Computed values

Q: What does HSE06 give for VWCu2 (Cmmm)?
A: The mean atomic volume is 13 Å³ per atom.

Task: estimate the r2SCAN result for Fe5Co4 (I4/mmm).
Answer: mean atomic volume 11 Å³ per atom

Task: estimate the r2SCAN result for Sc4Pd3Cu (P4/mmm).
Answer: CIE L* 70, CIELAB red-green coordinate a* 8, CIELAB b* 23 and chroma in the CIE L*a*b* colour space 24

Q: What does r2SCAN+rVV10 give for ScPS4 (P-1)?
A: The specific heat c_v at 298 K is 0.620 J/(g K).

Task: estimate the r2SCAN result for Ru2InSi (P4/mmm).
Answer: ε_1 at 633 nm 7.8 and imaginary part of the relative permittivity at 633 nm 14

Task: estimate the r2SCAN result for La4CuIn3 (P4/mmm).
Answer: rigidity modulus 20.7 GPa, tensile modulus 54.5 GPa, Poisson's ratio ν 0.32, calculated density 6.86 g/cm³ and bulk modulus 49.7 GPa

Q: What does r2SCAN with HSE06 band edges give for Y_Sr in SrYF5 (C2/c)?
A: The number of singly occupied orbitals in the +1 charge state is 0.00, the number of singly occupied orbitals in the 0 charge state is 1, the number of singly occupied orbitals in the -1 charge state is 0.00 and the number of singly occupied orbitals in the -2 charge state is 1.

Task: estimate the LDA result for In_Si in Mo4C3Si (Pmm2) (site fraction 1/4).
Answer: density of electronic states g(E) within roughly 0.4 eV on either side of the Fermi level 0.409 states/eV per atom

Q: What does r2SCAN give for ScRuRhSi2 (I-4m2)?
A: The D(E_F) is 0.33 per eV per atom.

Task: estimate the r2SCAN+rVV10 result for Ca3SbN (Pm-3m).
Answer: r2SCAN Boltzmann-transport lattice thermal conductivity κ_l along the best-conducting direction at 300 K 7.04 W/mK

Q: What does r2SCAN+rVV10 give for 1T-RhTe2 (P-3m1)?
A: The r.m.s. amplitude of thermal vibration of Rh along the c-axis at T = 298 K is 0.095 Å, the root-mean-square displacement of rhodium perpendicular to the c axis at 298 K is 0.092 Å, the r.m.s. amplitude of thermal vibration of Te along the c-axis at T = 298 K is 0.102 Å and the root-mean-square displacement of tellurium perpendicular to the c axis at 298 K is 0.095 Å.

Task: estimate the r2SCAN result for CoNi2Zn8 (Immm).
Answer: mean atomic volume 13 Å³ per atom

Q: What does HSE06 give for LaPdGe2Si (I4mm) (+2% biaxial strain parallel to (100))?
A: The lowest optical-branch frequency at the BZ center (negative for an imaginary mode) is 86.86 cm^-1.

Task: estimate the r2SCAN result for BaSrCa2Sb2O (I4mm).
Answer: lowest optical-branch frequency at the BZ center (negative for an imaginary mode) 65.76 cm^-1

Q: What does r2SCAN+rVV10 with HSE06 band edges give for Sn on In's site in Ba3In2P4 (C2/c) (in the growth that favours it most)?
A: The defect formation energy at the valence band maximum (q = +1) is -0.53 eV, the defect formation energy at the valence band maximum (q = -1) is 2.20 eV, the defect formation energy at the valence band maximum (q = -2) is 3.68 eV and the defect formation energy at the valence band maximum (q = -3) is 5.54 eV.

Task: estimate the r2SCAN result for Ca5Al2Sb6 (Pbam).
Answer: bandgap temperature coefficient dE_g/dT at 300 K -0.16 meV/K, zero-point renormalization of the band gap -42 meV, band gap renormalization at 300 K -69 meV, thermal shift of the energy gap on going from 0 to 300 K -27 meV and ⟨ε_∞⟩ 11.80

Q: What does r2SCAN give for hexagonal Laves phase TaV2?
A: The ħω_p (intraband, unscreened) is 2.57 eV, the minimum unscreened plasma energy over polarizations is 2.40 eV, the lowest plasmon energy is 9.80 eV, the opaque-surface solar absorptance α_sol is 38 %, the light transmittance τ_v of a 10 nm layer is 10 % and the spectral extent of optical hyperbolicity is 0.00 eV.

Q: What does PBEsol+SOC give for HfRuSb (F-43m)?
A: The resistivity ρ at 300 K is 49 μΩ·cm.

Task: estimate the PBEsol result for CdGa2O4 (P-42m) (-1.2% biaxial strain parallel to (001)).
Answer: lowest optical-branch frequency at the BZ center (negative for an imaginary mode) 83.00 cm^-1, average high-frequency dielectric constant 4.026 and long-wavelength refractive index n_∞ averaged over polarisation directions 2.006

Task: estimate the r2SCAN result for IrO2 (Pa-3).
Answer: e-ph coupling constant 0.348 and mean free path of electrons at 300 K 5.091 nm

Q: What does r2SCAN+SOC give for Ca4TeSI2 (P2/m)?
A: The ΔH_f is -1.7 eV atom⁻¹.

Task: estimate the r2SCAN result for Pd4Ag2Au5 (P-1).
Answer: D(E_F) 0.28 per eV per atom

Task: estimate the r2SCAN+rVV10 result for GdOBr (P4/nmm) (temperature: 300 K).
Answer: cubic force at classical thermal amplitudes (% of harmonic) 14, four-phonon percentage of the total scattering rate of heat-carrying phonons 11 and wave-like tunneling share of κ_L in percent 1

Q: What does r2SCAN give for ZrTiCS (P63mc)?
A: The normalized first moment of the occupied S 3p projected density of states about E_F is -5.10 eV.